First-principles data

r2SCAN+rVV10 predicts that Pu2NBr3 in C2/m, monoclinic has a me* of 17.00 m_e.

DFT-r2SCAN gives GaIn2Al2N5 in R-3m, rhombohedral (remark: doubtful) a me* of 0.31 m_e.

r2SCAN+rVV10 predicts that UCr2Rb2S6 in C2/m, monoclinic has a me* of 1.10 m_e.

r2SCAN+rVV10 predicts that Sc2S2ICl in Pmm2, orthorhombic has a me* of 1.90 m_e.

r2SCAN+rVV10 predicts that montroydite (HgO) in Pnma has a me* of 1.20 m_e.

DFT-PBEsol gives AlYCO in R-3m, rhombohedral a me* of 0.37 m_e.

DFT-r2SCAN gives Ti2CaO5 in Cmcm, orthorhombic a me* of 2.60 m_e.

DFT-r2SCAN predicts that Ag2MgGeO4 in I-4 has a me* of 0.32 m_e.

r2SCAN+rVV10 gives Nb3PoBr7 in P3m1, trigonal a me* of 2.90 m_e.

DFT-r2SCAN predicts that Sr2Cu2HfS5 in C2/m has a me* of 0.52 m_e.

DFT-PBEsol predicts that MgBaTe2 in R3m, rhombohedral (remark: doubtful) has a me* of 0.52 m_e.

DFT-r2SCAN predicts that Zn3HgS2Se2 in Pmm2, orthorhombic has a me* of 0.12 m_e.

DFT-r2SCAN gives GaMg2AgS4 in I-42m, tetragonal a me* of 0.25 m_e.

PBEsol+D3(BJ) gives C2H2N6O4 in P21/c, monoclinic (at a pressure of 6 GPa) (remark: doubtful) a me* of 4.83 m_e.

DFT-PBEsol gives Hg2Pb2SSe3 in P3m1, trigonal a me* of 0.23 m_e.

DFT-r2SCAN predicts that RaK4H6 in Cmcm, orthorhombic has a me* of 0.61 m_e.

DFT-r2SCAN gives AuCa2As in Fm-3m, cubic a me* of 0.17 m_e.

r2SCAN+rVV10 predicts that LaHI2 in R3m has a me* of 2.00 m_e.

r2SCAN+rVV10 gives Rb2Y2HfSe6 in C2/m a me* of 0.66 m_e.

DFT-r2SCAN predicts that Pu3NaK4O12 in Im-3m, cubic has a me* of 2.30 m_e.

r2SCAN+rVV10 predicts that Bi2Ba2Se5 in P-3m1, trigonal has a me* of 0.34 m_e.

DFT-r2SCAN gives Zn2HgCdTe4 in P-4m2, tetragonal a me* of 0.07 m_e.

DFT (LDA) gives V2ZnMg2O8 in C2/m, monoclinic (remark: doubtful) a me* of 3.95 m_e.

r2SCAN+rVV10 gives C8H20BiCuI5N in P-1 a me* of 2.60 m_e.